{"formula": "NaK2OCl", "sg": "P4/mbm", "xc": "PBEsol", "cell volume V (10 atoms) [Å³]": 237.9, "volume per atom [Å³]": 23.79}
{"formula": "La10S19", "sg": "P42/n", "xc": "r2SCAN", "volume of the conventional unit cell (Z = 2) [Å³]": 1376}
{"formula": "ZrCl4", "sg": "P2/c", "xc": "r2SCAN+D4", "conventional cell volume (10 atoms) [Å³]": 282.7}
{"formula": "Ni2AuSn", "sg": "F-43m", "xc": "WC", "unit cell volume [Å³]": 234.9, "number of formula units Z": 4, "volume per atom [Å³]": 14.68}
{"formula": "CdPb3Sn2Se4Te2", "sg": "C2", "xc": "PBEsol", "remark": "doubtful: it relaxed to a cell whose proportions differ from the given one's by over 8%", "cell volume V (24 atoms) [Å³]": 680.5, "volume per atom [Å³]": 28.35}
{"formula": "U2TiC2", "sg": "I4/mmm", "xc": "r2SCAN", "volume of the conventional unit cell [Å³]": 166.2, "number of atoms in the cell": 10}
{"formula": "Li5PH2", "sg": "P4/mmm", "xc": "PBE+D3", "volume of the unit cell (8 atoms) [Å³]": 104.9}
{"formula": "La2ZnIrO6", "sg": "P21/c", "xc": "r2SCAN", "unit-cell volume (Z = 2) [Å³]": 252.0}
{"formula": "Be3BN3", "sg": "P63/m", "xc": "r2SCAN", "unit cell volume (Z = 2) [Å³]": 112.8}
{"formula": "V2Cu2C", "sg": "R-3m", "xc": "PBEsol", "unit cell volume (hexagonal axes, Z = 3) [Å³]": 169.7, "volume per atom [Å³]": 11.31}
{"formula": "K2PbSnO3", "sg": "R3m", "xc": "HSE06", "cell volume (hexagonal axes) [Å³]": 469.1, "number of atoms in the cell": 21}
{"formula": "As4Te4SeS", "sg": "P2/m", "xc": "r2SCAN+D3(BJ)", "unit cell volume [Å³]": 260.1, "number of atoms in the cell": 10}